## AlLaCaO4 (I4mm, no. 107)
HSE06 hybrid DFT results
high-frequency dielectric constant ε∞: 3.79
refractive index n: 1.95
refractive index anisotropy (Δn): 0.019
reflectivity below the band gap: 0.103
optical polarizability: 9.73 Å³ per formula unit

## SrMgCoP2O8 (P-1, no. 2)
HSE06 hybrid DFT results
high-frequency dielectric constant ε∞: 2.81
refractive index n: 1.68
refractive index anisotropy (Δn): 0.035
reflectivity below the band gap: 0.064
optical polarizability: 13.8 Å³ per formula unit

## CuTaO3 (C2/m)
HSE06 hybrid DFT results
high-frequency dielectric constant ε∞: 4.24
refractive index n: 2.06
refractive index anisotropy (Δn): 0.129
reflectivity below the band gap: 0.120
optical polarizability: 8.52 Å³ per formula unit

## NdNaSe2 (R-3m, no. 166)
HSE06 hybrid DFT results
high-frequency dielectric constant ε∞: 5.46
refractive index n: 2.34
refractive index anisotropy (Δn): 0.273
reflectivity below the band gap: 0.160
optical polarizability: 15.3 Å³ per formula unit

## Ti4BaO9 (Pmmn, no. 59)
r2SCAN meta-GGA results
high-frequency dielectric constant ε∞: 5.21
ionic contribution to the dielectric constant: 40.9
refractive index n: 2.28
refractive index anisotropy (Δn): 0.070
reflectivity below the band gap: 0.153
optical polarizability: 24.3 Å³ per formula unit
expt.: refractive index 2.38 (orthorhombic, at 589 nm, least principal value)

## GaCo2Li3O6 (C2/m, no. 12)
r²SCAN+U results
high-frequency dielectric constant ε∞: 4.61
lowest zone-centre optical mode frequency: 194 1/cm
wavenumber of the highest vibrational mode at the Brillouin zone center with TO–LO splitting: 699 1/cm
lowest polar transverse optical phonon frequency ωTO: 194 1/cm
birefringence in the static limit: 0.695

## Dy2CuS2O14Te2 (P-1, no. 2)
HSE06 hybrid DFT results
high-frequency dielectric constant ε∞: 3.31
refractive index n: 1.82
refractive index anisotropy (Δn): 0.116
reflectivity below the band gap: 0.084
optical polarizability: 29.0 Å³ per formula unit

## tetragonal VLaO4
r2SCAN meta-GGA results
high-frequency dielectric constant ε∞: 3.91
wavenumber of the softest optical phonon: 84 1/cm
wavenumber of the highest vibrational mode at the Brillouin zone center with TO–LO splitting: 942 1/cm
refractive index for light polarised along the slowest principal axis: 2.11
max. principal BEC of V: 4.84 e

## CaAlSiO4(OH) (P212121)
r2SCAN meta-GGA results
high-frequency dielectric constant ε∞: 2.99
ionic contribution to the dielectric constant: 5.76
refractive index n: 1.73
refractive index anisotropy (Δn): 0.022
reflectivity below the band gap: 0.072
optical polarizability: 8.14 Å³ per formula unit

## La2HfN2S2 (I4/mmm)
HSE06 hybrid DFT results
high-frequency dielectric constant ε∞: 7.33
refractive index n: 2.71
refractive index anisotropy (Δn): 0.043
reflectivity below the band gap: 0.212
optical polarizability: 21.5 Å³ per formula unit

## MgSbF6 (R-3)
r²SCAN and HSE06 results
high-frequency dielectric constant ε∞: 2.46
ionic contribution to the dielectric constant: 3.76
refractive index n: 1.57
refractive index anisotropy (Δn): 0.025
reflectivity below the band gap: 0.049
optical polarizability: 8.68 Å³ per formula unit

## lithium gallosilicate bromide sodalite (Ga3Li4Si3O12Br)
HSE06 hybrid DFT results
high-frequency dielectric constant ε∞: 2.50
refractive index n: 1.58
refractive index anisotropy (Δn): 0.000
reflectivity below the band gap: 0.051
optical polarizability: 24.9 Å³ per formula unit

## MgSeO4 (Pnma, no. 62)
HSE06 hybrid DFT results
high-frequency dielectric constant ε∞: 2.71
refractive index n: 1.65
refractive index anisotropy (Δn): 0.011
reflectivity below the band gap: 0.059
optical polarizability: 6.45 Å³ per formula unit

## NaMnSb (P4/nmm)
r²SCAN and HSE06 results
high-frequency dielectric constant ε∞: 8.44
ionic contribution to the dielectric constant: 4.01
refractive index n: 2.91
refractive index anisotropy (Δn): 0.387
reflectivity below the band gap: 0.238
optical polarizability: 12.6 Å³ per formula unit

## w-AlN, using the r²SCAN-relaxed structure
r²SCAN with independent particles and r²SCAN's gap results
high-frequency dielectric constant ε∞: 4.19
expt.: electronic permittivity 4.6

## IrCoLaO6 (P312, no. 149)
HSE06 hybrid DFT results
high-frequency dielectric constant ε∞: 6.37
refractive index n: 2.52
refractive index anisotropy (Δn): 0.370
reflectivity below the band gap: 0.187
optical polarizability: 17.6 Å³ per formula unit

## HfMnCu2S4 (I-42m, no. 121)
r²SCAN and PBEsol+U results
high-frequency dielectric constant ε∞: 8.32
ionic contribution to the dielectric constant: 2.27
refractive index n: 2.88
refractive index anisotropy (Δn): 0.115
reflectivity below the band gap: 0.235
optical polarizability: 27.3 Å³ per formula unit

## CuCaF5 (C2/c, no. 15)
r²SCAN and HSE06 results
high-frequency dielectric constant ε∞: 2.64
ionic contribution to the dielectric constant: 3.73
refractive index n: 1.63
refractive index anisotropy (Δn): 0.064
reflectivity below the band gap: 0.057
optical polarizability: 8.13 Å³ per formula unit

## Ag2CdSiSe4 (I-42m)
r²SCAN and r²SCAN+rVV10 results
high-frequency dielectric constant ε∞: 7.22
ionic contribution to the dielectric constant: 2.96
refractive index n: 2.69
refractive index anisotropy (Δn): 0.018
reflectivity below the band gap: 0.209
optical polarizability: 32.6 Å³ per formula unit

## Li2PdP2O7 (Imma)
HSE06 hybrid DFT results
high-frequency dielectric constant ε∞: 2.71
refractive index n: 1.65
refractive index anisotropy (Δn): 0.032
reflectivity below the band gap: 0.060
optical polarizability: 12.9 Å³ per formula unit

## Ta2ZnO6 (Imm2, no. 44)
HSE06 hybrid DFT results
high-frequency dielectric constant ε∞: 4.68
refractive index n: 2.16
refractive index anisotropy (Δn): 0.124
reflectivity below the band gap: 0.135
optical polarizability: 14.3 Å³ per formula unit

## CuLu3O6 (P-1, no. 2)
HSE06 hybrid DFT results
high-frequency dielectric constant ε∞: 4.72
refractive index n: 2.17
refractive index anisotropy (Δn): 0.408
reflectivity below the band gap: 0.137
optical polarizability: 16.1 Å³ per formula unit

## TiCr2Sr3O9 (C2, no. 5)
HSE06 hybrid DFT results
high-frequency dielectric constant ε∞: 6.02
refractive index n: 2.45
refractive index anisotropy (Δn): 0.171
reflectivity below the band gap: 0.177
optical polarizability: 25.6 Å³ per formula unit

## Cd3O2Cl2 (P21/c)
r2SCAN meta-GGA results
high-frequency dielectric constant ε∞: 4.14
ionic contribution to the dielectric constant: 8.16
refractive index n: 2.03
refractive index anisotropy (Δn): 0.049
reflectivity below the band gap: 0.116
optical polarizability: 15.8 Å³ per formula unit